Calculated properties

According to r2SCAN meta-GGA, LaTcO₅ [P4/nmm, #129] has a magnetic moment per atom of 0.00 μB per atom.
According to r2SCAN+rVV10, Ge₂S₃ [R-3, #148] has a magnetic moment per atom of 0.00 μB per atom.
At the r2SCAN+U level, LiTiV₂O₆ [P1, #1] shows a magnetic moment per atom of 0.30 μB per atom.
According to r2SCAN+rVV10, Fe₂Au₅As₃ [Fmmm, #69] has a magnetic moment per atom of 0.00 μB per atom.
At the HSE06 hybrid DFT level, wolframite-type manganese molybdate [P2/c, #13] shows a magnetic moment per atom of 0.00 μB per atom.
At the HSE06 hybrid DFT level, Nb₂CoAl₄ [Cm, #8] shows a magnetic moment per atom of 0.26 μB per atom.
According to r2SCAN+rVV10, Ni₂MnSe₆ [C2/m, #12] has a magnetic moment per atom of 0.36 μB per atom.
According to r2SCAN meta-GGA, cadmium pyrophosphate [C2/c, #15] has a magnetic moment per atom of 0.00 μB per atom.